Calculations on Sn2GaCr12 (I4/m) with LDA (remark: doubtful: it includes the strain energy of another functional's geometry) yield an E_form of 0.14 eV per atom.
Calculations on Ni2CoSi6 (I4/mmm) with LDA (remark: doubtful: it includes the strain energy of another functional's geometry) yield an E_form of -0.54 eV per atom.